First-principles data

r2SCAN+U predicts that Sr<sub>3</sub>TiTa<sub>2</sub>O<sub>9</sub> (strontium titanium tantalum oxide) (space group C2/m) has an electric field gradient V<sub>zz</sub> at Ti of 3.61 ×10²¹ V/m², an EFG asymmetry (Ti) of 0.06, a Ti quadrupolar coupling constant C<sub>Q</sub> (absolute value) of 21.6 MHz and a maximum titanium nuclear quadrupole resonance (NQR) frequency of 4.62 MHz. r²SCAN predicts that PbKIF<sub>2</sub> (space group Cmcm) has an electric field gradient V<sub>zz</sub> at K of 1.38 ×10²¹ V/m², an EFG asymmetry (K) of 0.47, a K quadrupolar coupling constant C<sub>Q</sub> (absolute value) of 2.02 MHz, a maximum potassium nuclear quadrupole resonance (NQR) frequency of 1.05 MHz, an electric field gradient V<sub>zz</sub> at Pb of 5.34 ×10²¹ V/m² and an EFG asymmetry (Pb) of 0.75. r2SCAN+U+rVV10 gives RbSrFeBr<sub>5</sub> (rubidium strontium iron bromide) (space group C2/c) an electric field gradient V<sub>zz</sub> at Rb of 3.99 ×10²¹ V/m², an EFG asymmetry (Rb) of 0.47, a Rb quadrupolar coupling constant C<sub>Q</sub> (absolute value) of 12.9 MHz, a maximum rubidium nuclear quadrupole resonance (NQR) frequency of 6.68 MHz, an electric field gradient V<sub>zz</sub> at Sr of -5.96 ×10²¹ V/m² and an EFG asymmetry (Sr) of 0.20. r2SCAN+rVV10 gives BaPtS<sub>2</sub> (barium platinum sulfide) (space group Cmcm) an electric field gradient V<sub>zz</sub> at Ba of -13.2 ×10²¹ V/m², an EFG asymmetry (Ba) of 0.75, a Ba quadrupolar coupling constant C<sub>Q</sub> (absolute value) of 75.1 MHz, a maximum barium nuclear quadrupole resonance (NQR) frequency of 40.9 MHz, an electric field gradient V<sub>zz</sub> at S of -13.6 ×10²¹ V/m² and an EFG asymmetry (S) of 0.11. r²SCAN predicts that KNaMnH<sub>9</sub> (potassium sodium manganese hydride) (space group Pnma) has an electric field gradient V<sub>zz</sub> at K of 0.68 ×10²¹ V/m², an EFG asymmetry (K) of 0.46, a K quadrupolar coupling constant C<sub>Q</sub> (absolute value) of 0.995 MHz, a maximum potassium nuclear quadrupole resonance (NQR) frequency of 0.515 MHz, an electric field gradient V<sub>zz</sub> at Na of -0.20 ×10²¹ V/m² and an EFG asymmetry (Na) of 0.50. r²SCAN gives Li<sub>2</sub>Na<sub>3</sub>IO<sub>6</sub> (space group C2/m) an electric field gradient V<sub>zz</sub> at Li of -0.25 ×10²¹ V/m², an EFG asymmetry (Li) of 0.76, a Li quadrupolar coupling constant C<sub>Q</sub> (absolute value) of 0.237 MHz, a maximum lithium nuclear quadrupole resonance (NQR) frequency of 0.130 MHz, an electric field gradient V<sub>zz</sub> at I of 2.90 ×10²¹ V/m² and an EFG asymmetry (I) of 0.05. r2SCAN+rVV10 gives SnNbTe2 (space group P-6m2) an electric field gradient V<sub>zz</sub> at Te of 2.38 ×10²¹ V/m² and an EFG asymmetry (Te) of 0.00. r²SCAN gives La3Rh3Zn (space group Cmcm) an electric field gradient V<sub>zz</sub> at Zn of 9.32 ×10²¹ V/m², an EFG asymmetry (Zn) of 0.52, a Zn quadrupolar coupling constant C<sub>Q</sub> (absolute value) of 27.5 MHz and a maximum zinc nuclear quadrupole resonance (NQR) frequency of 7.86 MHz. r2SCAN+rVV10 predicts that Tl3AtBr2 (space group Immm) has an electric field gradient V<sub>zz</sub> at At of -6.21 ×10²¹ V/m², an EFG asymmetry (At) of 0.82, an electric field gradient V<sub>zz</sub> at Br of 1.10 ×10²¹ V/m², an EFG asymmetry (Br) of 0.55, a Br quadrupolar coupling constant C<sub>Q</sub> (absolute value) of 8.22 MHz and a maximum bromine nuclear quadrupole resonance (NQR) frequency of 4.32 MHz. r²SCAN predicts that Zr<sub>3</sub>Fe<sub>2</sub>Cu<sub>2</sub>P<sub>4</sub> (zirconium iron copper phosphide) (space group P-3m1) has an electric field gradient V<sub>zz</sub> at Fe of -1.69 ×10²¹ V/m², an EFG asymmetry (Fe) of 0.85, an electric field gradient V<sub>zz</sub> at Cu of -0.59 ×10²¹ V/m², an EFG asymmetry (Cu) of 0.08, a Cu quadrupolar coupling constant C<sub>Q</sub> (absolute value) of 3.16 MHz and a maximum copper nuclear quadrupole resonance (NQR) frequency of 1.58 MHz. r2SCAN+rVV10 gives BaSr3As3 (space group P213) an electric field gradient V<sub>zz</sub> at Ba of -7.18 ×10²¹ V/m², an EFG asymmetry (Ba) of 0.00, a Ba quadrupolar coupling constant C<sub>Q</sub> (absolute value) of 41.0 MHz, a maximum barium nuclear quadrupole resonance (NQR) frequency of 20.5 MHz, an electric field gradient V<sub>zz</sub> at As of 3.43 ×10²¹ V/m² and an EFG asymmetry (As) of 0.49. r2SCAN+rVV10 gives Cs2TlCa2Cl7 (space group I4/mmm) an electric field gradient V<sub>zz</sub> at Cs of -2.90 ×10²¹ V/m², an EFG asymmetry (Cs) of 0.00, a Cs quadrupolar coupling constant C<sub>Q</sub> (absolute value) of 0.241 MHz, a maximum cesium nuclear quadrupole resonance (NQR) frequency of 0.052 MHz, an electric field gradient V<sub>zz</sub> at Tl of 0.39 ×10²¹ V/m² and an EFG asymmetry (Tl) of 0.00. r²SCAN predicts that Mg<sub>2</sub>CuAu<sub>9</sub> intermetallic (space group P4/mmm) has an electric field gradient V<sub>zz</sub> at Mg of 0.02 ×10²¹ V/m². r²SCAN predicts that La2W2Si2C (space group C2/m) has an electric field gradient V<sub>zz</sub> at La of 1.69 ×10²¹ V/m², an EFG asymmetry (La) of 0.67, a La quadrupolar coupling constant C<sub>Q</sub> (absolute value) of 8.42 MHz, a maximum lanthanum nuclear quadrupole resonance (NQR) frequency of 1.72 MHz, an electric field gradient V<sub>zz</sub> at W of -22.8 ×10²¹ V/m² and an EFG asymmetry (W) of 0.49. r2SCAN+U+rVV10 predicts that V<sub>2</sub>Cl<sub>3</sub>F (space group C2/m) has an electric field gradient V<sub>zz</sub> at F of -5.54 ×10²¹ V/m² and an EFG asymmetry (F) of 0.34. r²SCAN predicts that Al<sub>2</sub>Pt<sub>2</sub>NiCoTi<sub>2</sub> (space group P-4m2) has an electric field gradient V<sub>zz</sub> at Al of -0.14 ×10²¹ V/m², an EFG asymmetry (Al) of 0.87, an Al quadrupolar coupling constant C<sub>Q</sub> (absolute value) of 0.488 MHz and a maximum aluminum nuclear quadrupole resonance (NQR) frequency of 0.132 MHz. r2SCAN+rVV10 predicts that Rb<sub>4</sub>H<sub>3</sub>Cl (space group Cmmm) has an electric field gradient V<sub>zz</sub> at Cl of 0.36 ×10²¹ V/m², an EFG asymmetry (Cl) of 0.93, a Cl quadrupolar coupling constant C<sub>Q</sub> (absolute value) of 0.705 MHz and a maximum chlorine nuclear quadrupole resonance (NQR) frequency of 0.400 MHz. r²SCAN gives BaB<sub>2</sub>S<sub>3</sub>O<sub>13</sub> (space group Pnma) an electric field gradient V<sub>zz</sub> at Ba of -1.71 ×10²¹ V/m², an EFG asymmetry (Ba) of 0.67, a Ba quadrupolar coupling constant C<sub>Q</sub> (absolute value) of 9.79 MHz, a maximum barium nuclear quadrupole resonance (NQR) frequency of 5.25 MHz, an electric field gradient V<sub>zz</sub> at B of -0.73 ×10²¹ V/m² and an EFG asymmetry (B) of 0.32. r²SCAN gives WPt<sub>5</sub> intermetallic (space group Cmmm) an electric field gradient V<sub>zz</sub> at W of 1.39 ×10²¹ V/m². r2SCAN+U gives Tl2NpBr2Cl4 (space group C2/m) an electric field gradient V<sub>zz</sub> at Cl of 2.75 ×10²¹ V/m², an EFG asymmetry (Cl) of 0.33, a Cl quadrupolar coupling constant C<sub>Q</sub> (absolute value) of 5.44 MHz and a maximum chlorine nuclear quadrupole resonance (NQR) frequency of 2.77 MHz. r2SCAN+rVV10 predicts that AgBa<sub>6</sub>Te<sub>2</sub>I<sub>3</sub> (space group C2/m) has an electric field gradient V<sub>zz</sub> at Ag of -0.57 ×10²¹ V/m², an EFG asymmetry (Ag) of 0.22, an electric field gradient V<sub>zz</sub> at Te of 3.27 ×10²¹ V/m² and an EFG asymmetry (Te) of 0.06. r2SCAN+rVV10 predicts that C<sub>12</sub>H<sub>9</sub>FOS<sub>2</sub> (space group P2<sub>1</sub>) has an electric field gradient V<sub>zz</sub> at O of -16.5 ×10²¹ V/m², an EFG asymmetry (O) of 0.05, an O quadrupolar coupling constant C<sub>Q</sub> (absolute value) of 10.2 MHz, a maximum oxygen nuclear quadrupole resonance (NQR) frequency of 3.07 MHz, an electric field gradient V<sub>zz</sub> at F of 27.0 ×10²¹ V/m² and an EFG asymmetry (F) of 0.21. r2SCAN+rVV10 predicts that Pa<sub>2</sub>RbSbS<sub>8</sub> (space group Cm) has an electric field gradient V<sub>zz</sub> at Rb of 2.68 ×10²¹ V/m², an EFG asymmetry (Rb) of 0.93, a Rb quadrupolar coupling constant C<sub>Q</sub> (absolute value) of 8.64 MHz, a maximum rubidium nuclear quadrupole resonance (NQR) frequency of 4.90 MHz, an electric field gradient V<sub>zz</sub> at Pa of -29.4 ×10²¹ V/m² and an EFG asymmetry (Pa) of 0.29. r2SCAN+rVV10 gives K<sub>4</sub>La<sub>3</sub>NpTe<sub>8</sub> (potassium lanthanum neptunium telluride) (space group R-3m) an electric field gradient V<sub>zz</sub> at La of 1.84 ×10²¹ V/m², an EFG asymmetry (La) of 0.23, a La quadrupolar coupling constant C<sub>Q</sub> (absolute value) of 9.18 MHz and a maximum lanthanum nuclear quadrupole resonance (NQR) frequency of 1.96 MHz.